[r2SCAN+rVV10 with HSE06 band edges] cubic Ag(100)/cubic SiC2N4(100) (remark: this method failed a lab check: a barrier's change between two metals on one substrate): electron barrier = 3.34 eV, hole barrier = 2.22 eV